When a (010) slab of Fe7Mn2Si3 (Cmcm) is calculated with RPBE, the adsorption energy of whole N2 in RPBE is -0.36 eV.